First-principles data

Q: What does r2SCAN+U shifted to the HSE06 gap give for Co2In2O7 (I41/amd, No. 141)?
A: The n(0) is 2.79, the ε_∞ is 7.76, the optical constant n at 589 nm is 3.25, the optical birefringence (λ → ∞) is 0.064, the birefringence (λ = 589 nm) is 0.201 and the threshold energy for direct absorption of 1 per micrometer is 2.16 eV.

Q: What does r2SCAN+U shifted to the HSE06 gap give for Na2Fe(SO4)2·4H2O (P21/c)?
A: The n(0) is 1.55, the ε_∞ is 2.39, the optical constant n at 589 nm is 1.56, the optical birefringence (λ → ∞) is 0.013, the birefringence (λ = 589 nm) is 0.014 and the Abbe number is 72.
In the lab, it shows a refractive index of 1.516 (at 589 nm, greatest principal value).

Q: What does r2SCAN+U shifted to the HSE06 gap give for BaLa3Mn4O10 (Cc, No. 9)?
A: The n(0) is 2.30, the ε_∞ is 5.28, the optical constant n at 589 nm is 1.66, the optical birefringence (λ → ∞) is 0.362, the birefringence (λ = 589 nm) is 0.673 and the threshold energy for direct absorption of 1 per micrometer is 1.72 eV.

Task: estimate the r2SCAN+rVV10 shifted to the HSE06 gap result for AACH (Pnma, No. 62).
Answer: n(0) 1.56, ε_∞ 2.43, optical constant n at 589 nm 1.57, optical birefringence (λ → ∞) 0.115, birefringence (λ = 589 nm) 0.120 and Abbe number 78